Task: estimate the HSE result for a rhodium-on-yttrium substitution in A-type Y2O3 in P-3m1 (1 out of 12).
Answer: calculated largest Eg near the Fermi energy 3.883 eV and calculated E_LUMO − E_HOMO 3.883 eV
As measured, undoped Y2O3 (cubic, Ia-3) has a band gap of 5.6 eV.

Q: What does r2SCAN+D3(BJ)-ATM give for RuAsSe in P2_1?
A: The calculated largest Eg near the Fermi energy is 1.053 eV and the calculated E_LUMO − E_HOMO is 1.053 eV.